## Ba<sub>2</sub>Zn<sub>2</sub>As<sub>2</sub>O (No. 194)
r2SCAN results
V<sub>zz</sub>(Zn): -0.107 ×10²¹ V/m²
η<sub>Q</sub>(Zn): 0.00
Zn quadrupolar coupling constant C<sub>Q</sub> (absolute value): 0.317 MHz
maximum zinc nuclear quadrupole resonance (NQR) frequency: 0.095 MHz
V<sub>zz</sub>(As): -14.6 ×10²¹ V/m²
η<sub>Q</sub>(As): 0.00

## TaO<sub>2</sub> (No. 88)
r2SCAN results
square root of the c-axis mean-square displacement (MSD) of Ta at 298 K: 0.055 Å
root-mean-square displacement of tantalum perpendicular to the c axis at 298 K: 0.056 Å
square root of the c-axis mean-square displacement (MSD) of O at 298 K: 0.080 Å
root-mean-square displacement of oxygen perpendicular to the c axis at 298 K: 0.080 Å